DFT results

- CuPaSe3 in Cmcm: r2SCAN meta-GGA electronic density of states N(E_F) with SO coupling 0.11 per eV per atom
- CrPt8Zn2 in C2/m: r2SCAN meta-GGA electronic density of states N(E_F) with SO coupling 0.82 per eV per atom, cohesion energy calculated with SO coupling 4.64 eV per atom
- Li-Mg-Pd-Sn compound LiMgPdSn in F-43m, No. 216: r2SCAN meta-GGA electronic density of states N(E_F) with SO coupling 0.26 per eV per atom
- Y-Pt-Ga-Sn compound Y2Pt3GaSn4 in P-4m2, No. 115: r2SCAN meta-GGA electronic density of states N(E_F) with SO coupling 0.23 per eV per atom
- calcium iridium gallium germanide (CaIr2GaGe) in P4/nmm, No. 129: r2SCAN meta-GGA electronic density of states N(E_F) with SO coupling 0.36 per eV per atom
- Ti-Rh-Pt compound Ti5RhPt4 in P4/mmm, No. 123: r2SCAN meta-GGA electronic density of states N(E_F) with SO coupling 0.66 per eV per atom, cohesion energy calculated with SO coupling 5.84 eV per atom
- Ti3CSb in Cmcm, No. 63: r2SCAN meta-GGA electronic density of states N(E_F) with SO coupling 0.56 per eV per atom
- Th4SeS3 in Cmmm, No. 65: r2SCAN meta-GGA electronic density of states N(E_F) with SO coupling 0.72 per eV per atom